DFT results

According to r²SCAN, Co4Be3B (P4/mmm, tetragonal) has an absorption of a small sphere in water (400 to 700 nm) of 16 μm²/μm³ and an absorption of a small sphere in water (700 to 1350 nm) of 7.5 μm²/μm³.
At the r²SCAN level, AuAsTeO6 (P-31c) shows an absorption of a small sphere in water (400 to 700 nm) of 5.6 μm²/μm³ and an absorption of a small sphere in water (700 to 1350 nm) of 3.9 μm²/μm³.